Computed values

Compound	Space group	Theory	Result
TaVNbRu	P4mm	DFT-HSE06	unit cell volume (4 atoms) 62.19 Å³
In₃CuSr₃	C2/m, monoclinic	DFT-r2SCAN	unit cell volume (Z = 4) 869.4 Å³
BiSbTe₃	R3m, rhombohedral	PET-OMAD-S+D3(BJ) (machine-learned potential)	volume of the unit cell (hexagonal axes) 458.3 Å³; number of formula units Z 3
AlAg₄Sc₅	P4/mmm, tetragonal	DFT-HSE06	unit cell volume (Z = 1) 200.9 Å³; volume per atom 20.09 Å³
P₂H₂I₃Cl	P1, triclinic	r2SCAN+D4	cell volume V (8 atoms) 223.6 Å³; volume per atom 27.95 Å³
ZnTa₂Ti₃	Cmmm, orthorhombic	DFT-r2SCAN	unit cell volume (12 atoms) 201.7 Å³
Zn₃Ni₂IrZr₃	P6̄2m, hexagonal	DFT-HSE06	conventional cell volume 143.5 Å³; number of formula units Z 1; volume per atom 15.94 Å³
Cs2NaYCl6	Fm-3m	DFT-PBEsol	unit cell volume (40 atoms) 1210 Å³
ruthenium diboride (RuB₂)	Pmmn, orthorhombic	DFT-PBEsol	unit-cell volume (6 atoms) 53.04 Å³
Bi₂La₅O₁₂	C2/m, monoclinic	DFT-r2SCAN	conventional cell volume 633.5 Å³; number of atoms in the cell 38
Mn₂C	Pnnm, orthorhombic	DFT-r2SCAN	unit cell volume (Z = 2) 63.36 Å³
NH₄InBr₂	P4̄2m, tetragonal	r2SCAN+rVV10	volume of the conventional unit cell 124.4 Å³; number of atoms in the cell 8
Al₄ZnCdO₈	F4̄3m, cubic	vdW-DF-cx	volume of the conventional unit cell (56 atoms) 572.2 Å³
Ag₃Fr₂I₂Br₃	C2/m, monoclinic	r2SCAN+SOC	cell volume V 743.9 Å³; number of atoms in the cell 20; volume per atom 37.20 Å³
WB2	P-6m2	DFT-r2SCAN	conventional cell volume (Z = 3) 83.43 Å³; volume per atom 9.270 Å³
TaTi₄C₅	I4/mmm, tetragonal	DFT-r2SCAN	unit cell volume 207.2 Å³; number of formula units Z 2